Ba2LaYSe4 (space group P2/m) by r²SCAN+rVV10 → perceptual lightness L* 30, CIELAB a* 13, CIELAB b* -12, CIELAB chroma C* 18
Ca3Cu2Zn2As4 (space group P-3m1, no. 164), Zn vacancy (VZn), at the allowed chemical potentials that minimize its formation energy by r²SCAN with HSE06 band edges → formation energy (EF = Eg/2) -0.50 eV
monoclinic ZrO2(11-1)/monoclinic HfO2(11-1) interface by r²SCAN+rVV10 with HSE06 band edges → ΔEv (ZrO2 relative to HfO2) -0.20 eV, ΔEc (ZrO2 relative to HfO2) -0.66 eV
Fr2NaAs (space group P63/mmc, no. 194) by HSE → theoretical bandgap 0.35 eV